PBEsol run on LaLuS3 (C2/m) finished: unit cell volume = 473.6 Å³, number of formula units Z = 4
HSE06 run on orthorhombic bismuth metasilicate (Cmc21) finished: volume of the unit cell = 451.2 Å³, number of formula units Z = 4, volume per atom = 14.10 Å³
r2SCAN run on Zr6Si2BC (C2/m) finished: unit cell volume = 353.6 Å³, number of formula units Z = 2, volume per atom = 17.68 Å³
HSE06 run on RhNi3Zn4 (P4/mmm) finished: volume of the conventional unit cell (Z = 1) = 97.89 Å³
r2SCAN+rVV10 run on Au2BaSiTe4 (I222) finished: unit cell volume = 519.0 Å³, number of formula units Z = 2, volume per atom = 32.44 Å³
PET-OMAD-S (machine-learned potential) run on MoRu (P4/mmm) finished: unit cell volume = 28.68 Å³, number of atoms in the cell = 2
HSE06 run on ordered Hf1.5Zr0.5Ni2GaBi (C2) finished: conventional cell volume (24 atoms) = 436.1 Å³
PBEsol run on Cd3SeTe2 (I-4m2) finished: unit cell volume = 384.7 Å³, number of formula units Z = 2
PET-OMat-S (machine-learned potential) run on BeZnGe2N4 (I-4) finished: cell volume V = 168.4 Å³, number of atoms in the cell = 16
HSE06 run on MgMoN2 (P63/mmc) finished: cell volume V (8 atoms) = 75.97 Å³
MACE-MPA-0 (machine-learned potential) run on Ba-Sr-Zn compound BaSr2Zn (P4/mmm) finished: conventional cell volume = 172.8 Å³, number of formula units Z = 1, volume per atom = 43.20 Å³
r2SCAN+rVV10 run on Cd(OH)2·4H2O (C2) finished: volume of the unit cell = 272.7 Å³, number of formula units Z = 2, volume per atom = 8.020 Å³